{"compound": "Ca₃LaRh₄Sn₈", "space_group": "Cm, monoclinic", "method": "r2SCAN meta-GGA", "conventional cell volume [Å³]": 723.9, "number of atoms in the cell": 32}
{"compound": "CdZn2As2", "space_group": "R-3m", "method": "r2SCAN+rVV10", "conventional cell volume (hexagonal axes) [Å³]": 320.2, "number of formula units Z": 3}